V3WGa2C2 [P3m1]
functional: DFT-PBEsol
bulk elastic modulus: 201 GPa